DFT results

MnCr(PO4)2 (P21/m)
functional: r2SCAN+U
average phonon frequency of the Mn atoms: 270 1/cm
average phonon frequency of the Cr atoms: 302 1/cm
average phonon frequency of the P atoms: 634 1/cm
average phonon frequency of the O atoms: 529 1/cm

Co3 W1 (I4/mmm)
functional: DFT (r2SCAN)
⟨q_Bader⟩(W): 0.70 e
⟨q_Bader⟩(Co): -0.23 e